Computed values

SnIn4S7 (space group P-3m1)
functional: HSE06
computed energy gap: 0.46 eV

CsAgCrCl6 (space group C2)
functional: r²SCAN+U+rVV10
average volume per atom: 30.6 A^3/atom

Ba2NiOsO6 (space group Fm-3m)
functional: PBEsol
λep (minority spin): 0.16
transport e-ph coupling strength of minority-spin electrons: 0.20

BiIF2 (space group P3m1)
functional: r²SCAN+rVV10
formation energy from the elements: -1.82 eV per atom

V6NiGa (space group Pm-3)
functional: r2SCAN
free-carrier plasma frequency: 3.17 eV
rms Fermi velocity ⟨v_F²⟩^(1/2): 2.17 ×10⁵ m/s
interconnect figure of merit ρλ: 12.0 ×10⁻¹⁶ Ω m²
charge-current spin polarization Pj: -16 %

Ba3EuI8 (space group I4/mmm)
functional: r²SCAN+rVV10
centroid of the occupied I 5p PDOS (E_VBM = 0): -3.40 eV

Mg6NiO8 (space group Fm-3m), for T = 300 K
functional: r²SCAN+U
3rd-order/2nd-order force ratio in percent for thermal displacements with classical statistics: 13
4ph percentage of the scattering rate of heat-carrying modes: 4
tunnelling contribution as a percentage of thermal conductivity: 4

NaCu4F8 (space group C2/m)
functional: r²SCAN+U
free-carrier plasma frequency: 0.41 eV
rms Fermi velocity ⟨v_F²⟩^(1/2): 0.26 ×10⁵ m/s
interconnect figure of merit ρλ: 93.8 ×10⁻¹⁶ Ω m²
lowest free-carrier plasma energy: 0.13 eV
largest principal value of ωp: 0.62 eV
ρλ along the most favorable axis: 49.2 ×10⁻¹⁶ Ω m²

InP2S6 (space group R3)
functional: r²SCAN+rVV10
vibrational Helmholtz free energy at 50 K: 45 meV per atom
vibrational Helmholtz free energy at 100 K: 42 meV per atom
vibrational Helmholtz free energy at 200 K: 26 meV per atom
vibrational Helmholtz free energy at 298 K: 0.0 meV per atom
vibrational Helmholtz free energy at 600 K: -117 meV per atom
vibrational Helmholtz free energy at 1000 K: -331 meV per atom

Bi2FeIrO8 (space group Cmmm)
functional: r²SCAN+U
logarithmic volume derivative of the magnetic moment: 0.67
bulk modulus under hydrostatic loading: 142 GPa

Ba2PtCuZn6 (space group R-3m), (10-10) surface, 7.6 Å film
functional: r²SCAN+SOC
electronic density of states near the Fermi level (within about 0.2 eV): 0.525 states/eV per atom

Pd2PtCu3 (space group Cmmm)
functional: r2SCAN
density of electronic states at εF: 0.55 per eV per atom